Calculated properties

r2SCAN+rVV10 run on Y4TeS2 (R-3m) finished: energy above hull = 39 meV/atom, cohesive energy = 5.47 eV/atom, states at Fermi level = 0.33 per eV per atom, unenhanced Sommerfeld coefficient = 5.46 mJ/(mol K²), density = 5.11 g/cm³, formation energy with spin-orbit coupling = -1.753 eV/atom
DFT (LDA) run on cubic InIr2Mg (#225) finished: lowest optical phonon at the zone centre (negative if imaginary) = 132.1 cm⁻¹, mean linear thermal expansion coefficient at 300 K = 8.717 10⁻⁶/K, mean Grüneisen parameter at 300 K = 2.043, heat capacity at constant pressure at 300 K = 95.28 J/(mol K), entropy at 298.15 K = 134.16 J/(mol K)
PBEsol+DMFT run on tetragonal PdPtCoV (#119) finished: electronic heat capacity coefficient γ = 13.948 mJ/(mol K²)
r2SCAN+U+rVV10 run on monoclinic MnCuBr5 (#15) finished: energy above hull = 90 meV/atom, states at Fermi level = 0.33 per eV per atom, unenhanced Sommerfeld coefficient = 5.39 mJ/(mol K²), density = 4.57 g/cm³